First-principles data

- Nb₂CoB₂ in Immm: r2SCAN heat of formation -0.64 eV/atom
- SrSb2 in P21/m: r2SCAN+rVV10 incompressibility 37 GPa
- Cu3Sn2S2 in R-3m: PET-OMat-S (machine-learned potential) lowest zone-centre optic mode frequency (negative when imaginary) -47.93 cm-1
- Th2B2C3 in Pnnm: r2SCAN mean Bader effective charge QB of Th 2.18 e, mean Bader effective charge QB of B 1.23 e, mean Bader effective charge QB of C -2.27 e
- alpha-Ti, -2.4% uniaxial deformation along [1-100]: PBEsol+DMFT largest long-lived d-shell local moment in the paramagnetic state 0.146 Bohr magnetons, largest equal-time local magnetic moment of any d shell 1.678 Bohr magnetons, quasiparticle mass enhancement 1.204
- Mn3Co8Si5 in Pm-3m: r2SCAN heat of formation -0.48 eV/atom
- Ca2Bi2O2S3 in C2/m: HSE06 with spin–orbit coupling undoped Seebeck coefficient along the best-conducting direction at 900 K -503 μV/K, Seebeck coeff. (intrinsic, 2nd most conductive direction, 900 K) 1001 μV/K, 900 K undoped thermopower along the axis of third-highest σ 974 μV/K
- corundum (Al₂O₃), substitutional Na on the Al site (NaAl): DD-RSH-CAM (remark: further charges may be stable) acceptor level (0/−1) below Ec 8.05 eV, double acceptor level (−1/−2) above Ev 3.01 eV, double acceptor level (−1/−2) below Ec 7.04 eV
- LaRu₂RhB₂ in Cmmm, (010) surface, terminated by LaRh over B and, on the other side, terminated by B over 2 Ru: r2SCAN mean specific surface energy 2.06 J/m2, mean tensile surface stress τ (in-plane average) 0.9 N/m
- Y₃CuO₆ in P-1: MACE-MPA-0 (machine-learned potential) V/N 13.4 Å3/atom
- Sr3In2O5F2 in I4/mmm: r2SCAN incompressibility 110 GPa
- ZnMnInS₄ in Imma: r2SCAN Zn–S nearest-neighbor distance 2.36 angstrom, Mn–S nearest-neighbor distance 2.41 angstrom, In–S nearest-neighbor distance 2.59 angstrom
- LaBi6Se2 in P-3m1: r2SCAN+rVV10 elastic shear modulus 8 GPa, E 23 GPa
- Cs₅AuBi₂ in R-3m: r2SCAN+rVV10 shifted to the HSE06 gap long-wavelength refractive index 2.78, ion-clamped dielectric constant 7.70, refractive index n (λ = 589 nm) 4.09, optical birefringence (λ → ∞) 0.526, optical birefringence at 589 nm 1.986, direct optical absorption onset E_onset at 1 μm⁻¹ 1.63 eV
- Li3La2CeS6 in C2/m: r2SCAN magnetization 0.042 T
- Mn₃SnCl₈ in R-3m: r2SCAN+U+rVV10 average Bader volume of Mn 11.7 Å³, average Bader volume of Sn 21.1 Å³, average Bader volume of Cl 29.6 Å³
- Bi₄Te₅Se in R-3m: r2SCAN+rVV10 magnetic moment per atom 0.00 Bohr magnetons per atom
- TiCuSi in P-62m: r2SCAN (remark: metallic, and in good metals electrons carry most of the heat) B/G 1.52, longitudinal wave speed cL 7.09 km s⁻¹, vt 4.20 km s⁻¹, Debye sound velocity vD 4.65 km s⁻¹, Debye temperature 579 K, minimum lattice thermal conductivity 1.5 W/m-K
- KYbMo₂O₈ in Pbcn: r2SCAN energy above the convex hull 0.0 meV per atom, atomisation energy per atom 5.60 eV/atom, volumetric mass density 4.84 g cm⁻³, formation enthalpy with spin-orbit coupling -2.543 eV/atom
- Y₂ZnSe₄ in Fd-3m, CB electrons: HSE06 with spin–orbit coupling (S²σ/τ)_max at T = 300 K 1.8 ×10¹⁰ W/(m K² s), (S²σ/τ)_max at T = 600 K 5.1 ×10¹⁰ W/(m K² s), (S²σ/τ)_max at T = 900 K 9.1 ×10¹⁰ W/(m K² s)
- HgSb₂ in I4₁/amd: r2SCAN+rVV10 ratio of absorption cross-section to particle volume for a small sphere suspended in water at wavelengths of 400 to 700 nm 7.7 μm²/μm³, ratio of absorption cross-section to particle volume for a small sphere suspended in water at wavelengths of 700 to 1350 nm 2.1 μm²/μm³
- TlIrO₃ in R-3, 193Ir Mössbauer parameters: r2SCAN+rVV10 δ(Ir) relative to metallic Ir -0.24 mm/s
- WSb₂O₆ in P2₁, evaluated at temperature T = 300 K: r2SCAN third-order force as a percentage of the second-order force for classical thermal displacements 14, 4ph percentage of the scattering rate of heat-carrying modes 9, percentage contribution of tunneling to thermal conductivity 16
- MoN₂ in P6₃/mmc, substitutional S on the N site (SN): r2SCAN with HSE06 band edges donor level (+1/0) above Ev 1.52 eV, donor ionization energy (+1/0) 0.05 eV